[r2SCAN+U] CrNpMoO6 in P-31c, No. 163: energy above the convex hull = 116 meV/atom, mass density = 7.50 g/cm^3, ΔE_f with SOC = -2.614 eV atom⁻¹
[r2SCAN+rVV10] PbAcO2Br in I4mm, No. 107: energy above the convex hull = 23 meV/atom, cohesive energy (E_coh) = 5.32 eV atom⁻¹, mass density = 8.05 g/cm^3, ΔE_f with SOC = -2.439 eV atom⁻¹